{"compound": "Ga4P3N", "space_group": "P-43m", "method": "r²SCAN+D4", "volume of the unit cell (8 atoms) [Å³]": 140.3, "volume per atom [Å³]": 17.54}
{"compound": "NbSnS2Se2", "space_group": "P-3m1", "method": "r²SCAN+rVV10", "volume of the unit cell [Å³]": 135.3, "number of formula units Z": 1}
{"compound": "ScNiSi", "space_group": "Pnma", "method": "PET-OMat-S (machine-learned potential)", "volume of the unit cell (Z = 4) [Å³]": 178.8}
{"compound": "Ba3P2O2S6", "space_group": "P-3m1", "method": "r²SCAN+rVV10", "volume of the unit cell (Z = 1) [Å³]": 314.0}